Formula & Space group & Functional & Hill shear modulus [GPa] & Hill Young's modulus E_H [GPa] & Elastic stiffness coefficient c11 [GPa] & Elastic stiffness coefficient c12 [GPa] & Elastic stiffness coefficient c13 [GPa] & Elastic stiffness coefficient c33 [GPa] \\
\hline
BiGaPd₂Ti₂ & I4̄2d & PET-OMat-S (machine-learned potential) & 44.56 & 117.7 & 157.6 & 88.01 & 85.70 & 153.9 \\